SrCu2GeSe4 (space group Ama2); r2SCAN (remark: signs depend on the cell's orientation); frequency-doubling coefficient d33: 60.1 pm/V; frequency-doubling coefficient d32: 20.3 pm/V; frequency-doubling coefficient d31: -16.3 pm/V